| Crystal | Symmetry | System | Theory | Theoretical band gap [eV] |
|---|---|---|---|---|
| AlBN2 | Pm, #6 | [010], [100] shear strain component = +3.6% | HSE06@PBE | 2.77 |